Simulation summary

When Cu2Mg2Sc3 (space group Cmmm) is calculated with r²SCAN, the interband part of Im ε(ω) at a photon energy of 0.5 eV is 75, the interband part of Im ε(ω) at a photon energy of 0.75 eV is 54, the interband part of Im ε(ω) at a photon energy of 1 eV is 33, the interband part of Im ε(ω) at a photon energy of 1.25 eV is 25, the interband part of Im ε(ω) at a photon energy of 1.5 eV is 18 and the interband part of Im ε(ω) at a photon energy of 2 eV is 14.